Simulation summary

## CaTh3P4 (Cmmm)
r2SCAN results
r2SCAN-calculated λ × mean-squared phonon energy: 129 meV²
r2SCAN logarithmically averaged phonon energy ħω_log: 17.6 meV
thermodynamic critical magnetic field at 0 K: 0 mT